r2SCAN+rVV10 gives Co₅RhSe₁₂ in #12 a computed VBM–CBM gap of 0.00 eV.

r²SCAN predicts that Hf₂Fe₂Ir₂ZnAl in #115 has an unscreened plasma frequency of 3.36 eV, a √⟨v_F²⟩ of 5.34 ×10⁵ m/s, a ρ·λ of 24.8 ×10⁻¹⁶ Ω m², a smallest principal plasma frequency of 0.98 eV, an ωp,max of 4.06 eV and a resistivity–mean free path product along the best axis of 17.5 ×10⁻¹⁶ Ω m².

PET-OMat-S (machine-learned potential) gives TaFe₂Ni in #123 (at 2.5 gigapascals) a lowest optical-branch frequency at the BZ center (negative for an imaginary mode) of 160.6 cm⁻¹.

r²SCAN predicts that Ti₅Nb₂ in #15 has a ΔHf of 0.08 eV/atom.

r²SCAN predicts that Ti₃Ir₂Zn in #123 has a first-neighbor distance r(Ti–Ir) of 2.67 Å and a first-neighbor distance r(Ti–Zn) of 2.71 Å.

r²SCAN gives Tl on Ge(001) an interface energy per unit area of 0.68 J/m^2.

PBEsol on HSE06 bands gives holes in ilmenite-type zinc metagermanate (remark: The mobility isn't shown to be converged with the carriers' mesh of wavevectors; At their thermal speed the carriers would travel less than 0.5 nm between collisions, so transport in bands, which the calculation assumes, doesn't hold) a 300 K charge-carrier drift mobility parallel to the a-axis of 2.7 cm²/Vs and a drift mobility along the c axis at room temperature of 5.5 cm²/Vs.

r²SCAN gives Rh₂GeP in #26 an ε2 at 0.5 eV excluding the intraband (Drude) term of 3.0, an ε2 at 0.75 eV excluding the intraband (Drude) term of 5.3, an ε2 at 1 eV excluding the intraband (Drude) term of 9.4, an ε2 at 1.25 eV excluding the intraband (Drude) term of 13, an ε2 at 1.5 eV excluding the intraband (Drude) term of 18 and an ε2 at 2 eV excluding the intraband (Drude) term of 17.

HSE predicts that the Mg_Sc defect in ordered Sc₀.₂₅In₀.₅Al₀.₂₅N in #38 (1/4 substitution) (remark: doubtful: it includes the strain energy of another functional's geometry) has a ΔE_sub of 4.27 eV.

r2SCAN+rVV10 gives GaMo4Te8 in F-43m an effective density of states in the valence band at room temperature of 2e+20 cm⁻³, a valence-band separation Ev1 − Ev2 within the VBM spin channel of 0.11 eV and a depth of the opposite-spin valence-band top below the VBM of 0.15 eV.

r²SCAN gives ScHf₅ in #8 a zz component of the Sc electric-field-gradient tensor in its principal axis system of -1.64 ×10²¹ V/m², a Sc-site field-gradient asymmetry parameter of 0.90, an unsigned quadrupole coupling constant (QCC) of Sc of 8.70 MHz and a frequency of the uppermost Sc NQR line of 1.70 MHz.

r2SCAN+rVV10 with HSE06 band edges gives Ir (111)/bixbyite-structured In₂O₃ (110) a Schottky barrier Φn of 0.18 eV.

r²SCAN gives amorphous 55.1Y₂O₃–30.5SiO₂–14.4Ta₂O₅ (mol%) (remark: a learned potential made the glass) a static relative permittivity εr of 16.8.

r²SCAN gives dititanium trisulfide in #11 a volume-specific absorption cross-section σ_abs/V of a small sphere in H₂O (400–700 nm) of 14 μm²/μm³ and a volume-specific absorption cross-section σ_abs/V of a small sphere in H₂O (700–1350 nm) of 11 μm²/μm³.

GGA-PBEsol predicts that Cs3RbCu2P2 in Pm has a lowest optical-branch frequency at the BZ center (negative for an imaginary mode) of 37.94 cm⁻¹.

r²SCAN gives chalcopyrite AGS in #122 (remark: signs depend on the cell's orientation) a clamped-ion electro-optic coefficient r41 of -1.61 pm/V and a clamped-ion electro-optic coefficient r63 of -1.53 pm/V.

r²SCAN gives the (001) surface of Ba3ZnON2 in P4/mmm (ending in Ba over N, from the bulk band edges) (remark: The ionisation energy lies outside the usual range, so it may be wrong) a surface electron affinity (EA) of 0.40 eV.

r2SCAN, with independent particles predicts that CsBaBi₂ in #123 has an Im(ñ) of the film at 365 nm of 1.57 and an index of refraction of the film at 365 nm of 2.63.

r²SCAN gives CaLaCuSn in #216 a volume-specific absorption cross-section σ_abs/V of a small sphere in H₂O (400–700 nm) of 17 μm²/μm³ and a volume-specific absorption cross-section σ_abs/V of a small sphere in H₂O (700–1350 nm) of 6.6 μm²/μm³.

r²SCAN predicts that Ac₃AlO₆ in #36 has a cell volume per atom of 17.1 Å3/atom.

HSE gives Co₃Ir₃Ni₂Si₄ in #121 a bulk modulus K of 220 GPa.

r²SCAN predicts that scandium carbodiimide in #167 has a highest principal lattice thermal conductivity (LTC) at room temperature from an r2SCAN phonon BTE calculation of 6.68 W/(m K).

r²SCAN gives BaIr4In6 in I-42m a (ρλ)_max (worst transport axis) of 34.4 ×10⁻¹⁶ Ω m².

r2SCAN + spin-orbit coupling gives holes in MgTiTeO₆ in #163 (remark: The holes are so heavy that they may hop rather than move in bands, which the calculation assumes) a Seebeck coefficient S at room temperature and doping concentration 1e+18 cm⁻³ of 835 uV/K, a Seebeck coefficient S at room temperature and doping concentration 1e+19 cm⁻³ of 637 uV/K, a Seebeck coefficient S at room temperature and doping concentration 1e+20 cm⁻³ of 439 uV/K and a Seebeck coefficient S at room temperature and doping concentration 1e+21 cm⁻³ of 242 uV/K.